{"formula": "La₃ZnN", "sg": "P4/mmm, #123", "xc": "r2SCAN", "unit cell volume (Z = 1) [Å³]": 122.6}